Calculated properties

Ba2HTeO6 in P1, #1 / r2SCAN meta-GGA / unit-cell volume: 151.3 Å³ / number of formula units Z: 1 / volume per atom: 15.13 Å³